Calculated properties

Calculations on Hf₂CoCu (Fm3̄m) with DFT (r2SCAN) yield a lowest optical phonon at the zone centre (negative if imaginary) of 71.10 cm⁻¹.

With DFT (r2SCAN), we obtain for Zr₂NiAs (P2₁/m) a calculated band gap of 0.00 eV.

With hybrid DFT (HSE06), we obtain for a (112̄0)-oriented surface of InTeS₂ (R3̄m) (film 5.7 angstroms in thickness) (remark: doubtful: the k-mesh, or the interpolation on it, may be too coarse) a density of states within about 0.2 eV of the Fermi level of 0.271 states/eV per atom.

With r2SCAN+rVV10, we obtain for C₁₁H₁₁N₃O (P2₁) a mean Bader charge (C) of 0.20 e, a mean Bader charge (H) of 0.17 e, a mean Bader charge (O) of -1.27 e and a mean Bader charge (N) of -0.94 e.

With r2SCAN+U+rVV10, we obtain for KTlFeBr₅ (C2/c) a field gradient Vzz (Fe) of 2.70 ×10²¹ V/m² and a field gradient's asymmetry (Fe) of 0.53.

Calculations on diindium triselenide (Cm) (carriers: both) with HSE06 with spin-orbit coupling where it matters, over all directions yield a mean electron effective mass of 0.43 m_e. As measured, In2Se3 (phase not stated) has an electron mass of 0.24 m_e.

Calculations on the (10-14) surface of TlBiTe2 (R-3m) (ending in Te over TlBi) with r2SCAN+rVV10 yield a surface energy of 0.34 J/m2.

With hybrid DFT (HSE06), we obtain for Sr2ZnPtO6 (C2/m) a calculated band gap of 0.47 eV.

Calculations on gamma''-NbNi3 (I4/mmm) with hybrid DFT (HSE06) yield a density of states within about 0.2 eV of the Fermi level of 0.271 states/eV per atom and a mean Fermi velocity of 6.234 10⁵ m/s.

Calculations on LiLa₂TaO₆ (P2₁/c) with DFT (r2SCAN) yield an elastic constant (C46) of 4.5 GPa.

With r2SCAN+rVV10, we obtain for Y2C (P-3m1) a field gradient Vzz (Y) of -0.97 ×10²¹ V/m², a field gradient's asymmetry (Y) of 0.00, a field gradient Vzz (C) of 0.56 ×10²¹ V/m² and a field gradient's asymmetry (C) of 0.00.

With r2SCAN + spin-orbit coupling, we obtain for Ca₂Mg₂CuP₃ (P6₃/mmc) (remark: The undoped crystal's own electrons and holes change the coefficient by 10 μV/K or more up to 10¹⁹ per cm³ at 900 K, and the second set's often at heavier doping and lower temperature too. Those values hang on the gap, and on giving electrons and holes the same relaxation time. r2SCAN usually makes a gap too narrow. HSE06 gives these bands a gap of 1.15 eV) a undoped conductivity over relaxation time (a, 600 K) of 0.011 ×10¹⁸ per Ω m s and a undoped conductivity over relaxation time (a, 900 K) of 0.21 ×10¹⁸ per Ω m s.

Calculations on electrons as charge carriers in NbIrSi (Pnma) with r2SCAN + spin-orbit coupling (remark: The undoped crystal's own electrons and holes change the coefficient by 10 μV/K or more up to 10²¹ per cm³ at 300 K, up to 10²¹ at 600 K and up to 10²¹ at 900 K, and the second set's often at heavier doping and lower temperature too. Those values, of which some even have their sign reversed, hang on the overlap, and on giving electrons and holes the same relaxation time. HSE06 gives these bands no gap) yield a Seebeck coefficient at 900 K (doping 1e+18 per cm³) of -4 μV/K, a Seebeck coefficient at 900 K (doping 1e+19 per cm³) of -4 μV/K, a Seebeck coefficient at 900 K (doping 1e+20 per cm³) of -5 μV/K and a Seebeck coefficient at 900 K (doping 1e+21 per cm³) of -12 μV/K.

With r2SCAN+rVV10, we obtain for antifluorite Rb2Te (Fm-3m) a gap slope with pressure of 120 meV/GPa, a calculated gap slope with log volume of -1.62 eV, a calculated least direct gap slope with log volume of -2.61 eV and a hydrostatic bulk modulus of 13.5 GPa.

Calculations on NaGaO2 (I-42d) (-1% biaxial strain in the (100) plane) with DFT (r2SCAN) yield an energy relative to the unstrained cell of 1.115 meV/atom and a mean in-plane stress, positive in tension of -1.410 GPa.

Calculations on MnPd₉Bi₂ (P4/mmm) with DFT (r2SCAN) yield an elastic constant (C11) of 203 GPa, an elastic constant (C12) of 123 GPa, an elastic constant (C13) of 123 GPa, an elastic constant (C33) of 192 GPa, an elastic constant (C44) of 60.8 GPa and an elastic constant (C66) of 60.2 GPa.

Calculations on C₃₇H₂₈O₄ (I4̄) with r2SCAN + spin-orbit coupling yield a valence spin splitting of 0.00 meV and a conduction spin splitting of 0.00 meV.

Calculations on LiHfIrSn (F4̄3m) with DFT (r2SCAN) yield a lowest optical phonon at the zone centre (negative if imaginary) of 148.0 cm⁻¹.

With r2SCAN+rVV10, we obtain for AuSb2H4F16 (P-1) a magnetisation of 0.042 T.

With r2SCAN+SOC, we obtain for a (110)-oriented surface of La₂Rh₂Au (Cmmm) (film 7.6 angstroms in thickness) a work function of 2.58 eV.

Calculations on LiBe₂AlS₄ (I4̄2m) with DFT (r2SCAN) yield a hole mass (in the ab plane) of 0.92 m_e and a hole mass (along c) of 1.3 m_e.

Calculations on a (021)-oriented surface of Ba₂CdAs₂ (Cmc2₁) with DFT (r2SCAN) (remark: may be polar) yield a surface energy of 0.68 J/m2.

With DFT (r2SCAN), we obtain for CsTl (Fddd) a mean Bader charge (Cs) of 0.64 e and a mean Bader charge (Tl) of -0.64 e.

With DFT (r2SCAN), we obtain for Ti₂VGa₃ (Immm) a states at the Fermi level per eV per atom of its element (Ti 3d) of 0.81, a states at the Fermi level per eV per atom of its element (V 3d) of 0.87, a states at the Fermi level per eV per atom of its element (Ga 4s) of 0.005 and a states at the Fermi level per eV per atom of its element (Ga 4p) of 0.13.

Calculations on Fe₂Pd₉Sn (P4/mmm) with DFT (r2SCAN) yield an electrons per atom (filled shells, Fe 3d) of 6.3, a band centre from the Fermi level (filled shells, Fe 3d) of -4.14 eV, an electrons per atom (filled shells, Pd 4d) of 9.3, a band centre from the Fermi level (filled shells, Pd 4d) of -2.90 eV, an electrons per atom (filled shells, Sn 5s) of 1.4 and a band centre from the Fermi level (filled shells, Sn 5s) of -7.76 eV.

With DFT-PBEsol, we obtain for CsKS (P42/mmc) a static dielectric constant of 8.4.

Calculations on Pd₈SnGe₂ (Immm) with DFT (r2SCAN) yield a colour CIELAB (L*) of 82, a colour CIELAB (a*) of -1, a colour CIELAB (b*) of 5 and a colour CIELAB (C*) of 5.

With DFT (r2SCAN), we obtain for Sc₂Rh₅InGe₂ (P4/mbm) an interband ε2 (3 eV) of 14 and an interband ε2 (5 eV) of 6.9.

With DFT (r2SCAN), we obtain for Al₅C₃N (P6₃mc) (biaxial ε∥ = +1%, (0001) plane) a lowest optical phonon at the zone centre (negative if imaginary) of 84.40 cm⁻¹, a mean electronic relative permittivity of 6.538 and a long-wavelength refractive index (mean over directions) of 2.557.

Calculations on Pd₂AuAl₃ (P4/mmm) with DFT (r2SCAN) yield a volume of 14.8 Å³/atom.

Calculations on Ti3NiIr2ZnAl2 (Amm2) with DFT (r2SCAN) yield a shear modulus of 81.1 GPa, a Young's modulus of 212 GPa, a Poisson ratio of 0.31, a density of 8.94 g/cm³, a hydrostatic bulk modulus of 181 GPa and a universal anisotropy index of 0.04.

With DFT-PBEsol, we obtain for HfVB₂ (Amm2) a lowest optical phonon at the zone centre (negative if imaginary) of 232.1 cm⁻¹, an electron-phonon coupling constant λ of 0.274 and an electrons' mean free path at 300 K of 7.942 nm.